{"formula": "trigonal Al₄P₃As", "sg": "P3m1, #156", "xc": "GGA-PBEsol", "volume of the conventional unit cell [Å³]": 168.4, "number of formula units Z": 1}
{"formula": "tetragonal ScTiNi₂Pd₄", "sg": "P4̄m2, #115", "xc": "r²SCAN", "conventional cell volume [Å³]": 113.6, "number of formula units Z": 1}
{"formula": "orthorhombic K₂CdSiTe₄", "sg": "Fmm2, #42", "xc": "HSE", "unit cell volume (96 atoms) [Å³]": 3244}
{"formula": "NbP", "sg": "P63/mmc", "xc": "r²SCAN", "conventional cell volume [Å³]": 65.43, "number of formula units Z": 2}
{"formula": "hexagonal Pa₃Tc₂RhSn₃", "sg": "P6̄2m, #189", "xc": "r²SCAN", "volume of the unit cell (Z = 1) [Å³]": 189.7}
{"formula": "RuCoNiSi6", "sg": "P3m1", "xc": "SevenNet-0 (machine-learned potential)", "unit cell volume [Å³]": 124.2, "number of atoms in the cell": 9}
{"formula": "ScBiS2", "sg": "C2/c", "xc": "PET-OMAD-S (machine-learned potential)", "unit cell volume (Z = 4) [Å³]": 381.2}
{"formula": "monoclinic BGSe", "sg": "Pc, #7", "xc": "r²SCAN", "volume of the unit cell (24 atoms) [Å³]": 646.1}
{"formula": "OsO2", "sg": "P42/mnm", "xc": "GGA-PBEsol", "volume of the conventional unit cell (6 atoms) [Å³]": 63.11}
{"formula": "tetragonal titanium digermanide", "sg": "I4/mmm, #139", "xc": "optB88-vdW", "conventional cell volume (Z = 2) [Å³]": 101.1, "volume per atom [Å³]": 16.86}
{"formula": "TaNi2", "sg": "Fd-3m", "xc": "GGA-PBEsol", "cell volume (Z = 8) [Å³]": 299.4}
{"formula": "Sc3ZrO", "sg": "P4/mmm", "xc": "r²SCAN", "unit cell volume (5 atoms) [Å³]": 94.45}